DFT results

HSE06+D3(BJ) gives rhombohedral HfSn2S6 in R-3 (pressure: 0.5 GPa) a calculated minimum direct energy gap of 1.836 eV.